Simulation summary

When NbVO5 (P4/n, no. 85) is calculated with a learned potential, harmonic, on a structure that the potential relaxed and DFT didn't, the lowest Γ-point optical phonon frequency from a machine-learned potential (negative if imaginary) is 77 cm^-1, the ML-potential frequency of the top Gamma-point phonon excluding the LO shift is 982 cm^-1, the MLIP-predicted frequency of the softest cell-doubling mode (negative for an unstable mode) is 64 cm^-1, the MLIP minimum phonon frequency ω_min (negative if imaginary, otherwise 0) is 0 cm^-1, the maximum phonon frequency (machine-learning potential) is 1036 cm^-1 and the first moment of the normalised phonon DOS from a machine-learned potential is 398 cm^-1.
When Ti4RuGe (P-3m1, no. 164) is calculated with PET-OMat, harmonic, on a structure that the potential relaxed and DFT didn't, the lowest Γ-point optical phonon frequency from a machine-learned potential (negative if imaginary) is 46 cm^-1, the ML-potential frequency of the top Gamma-point phonon excluding the LO shift is 291 cm^-1, the MLIP-predicted frequency of the softest cell-doubling mode (negative for an unstable mode) is 23 cm^-1, the MLIP minimum phonon frequency ω_min (negative if imaginary, otherwise 0) is 0 cm^-1, the maximum phonon frequency (machine-learning potential) is 308 cm^-1 and the first moment of the normalised phonon DOS from a machine-learned potential is 189 cm^-1.
When La3Zr5Ta2 (Pm, no. 6) is calculated with a learned potential, harmonic, on a structure that the potential relaxed and DFT didn't, the lowest Γ-point optical phonon frequency from a machine-learned potential (negative if imaginary) is -24 cm^-1, the ML-potential frequency of the top Gamma-point phonon excluding the LO shift is 239 cm^-1, the MLIP-predicted frequency of the softest cell-doubling mode (negative for an unstable mode) is -24 cm^-1, the MLIP minimum phonon frequency ω_min (negative if imaginary, otherwise 0) is -24 cm^-1 and the maximum phonon frequency (machine-learning potential) is 239 cm^-1.
We ran a learned potential, harmonic, on a structure that the potential relaxed and DFT didn't on GdSn2TaV8O28 (Pc, no. 7) and found that its lowest Γ-point optical phonon frequency from a machine-learned potential (negative if imaginary) is 19 cm^-1, its ML-potential frequency of the top Gamma-point phonon excluding the LO shift is 1071 cm^-1, its MLIP-predicted frequency of the softest cell-doubling mode (negative for an unstable mode) is -28 cm^-1, its MLIP minimum phonon frequency ω_min (negative if imaginary, otherwise 0) is -28 cm^-1 and its maximum phonon frequency (machine-learning potential) is 1072 cm^-1.
We ran PET-MAD, harmonic, on a structure that the potential relaxed and DFT didn't on AgZn3ScSe5 (P3m1) and found that its lowest Γ-point optical phonon frequency from a machine-learned potential (negative if imaginary) is 28 cm^-1, its ML-potential frequency of the top Gamma-point phonon excluding the LO shift is 282 cm^-1, its MLIP-predicted frequency of the softest cell-doubling mode (negative for an unstable mode) is 17 cm^-1, its MLIP minimum phonon frequency ω_min (negative if imaginary, otherwise 0) is 0 cm^-1, its maximum phonon frequency (machine-learning potential) is 284 cm^-1 and its first moment of the normalised phonon DOS from a machine-learned potential is 144 cm^-1.
We ran PET-MAD, harmonic, on a structure that the potential relaxed and DFT didn't on GeMoO5 (P-1, no. 2) and found that its lowest Γ-point optical phonon frequency from a machine-learned potential (negative if imaginary) is 33 cm^-1, its ML-potential frequency of the top Gamma-point phonon excluding the LO shift is 970 cm^-1, its MLIP-predicted frequency of the softest cell-doubling mode (negative for an unstable mode) is 15 cm^-1, its MLIP minimum phonon frequency ω_min (negative if imaginary, otherwise 0) is 0 cm^-1, its maximum phonon frequency (machine-learning potential) is 986 cm^-1 and its first moment of the normalised phonon DOS from a machine-learned potential is 415 cm^-1.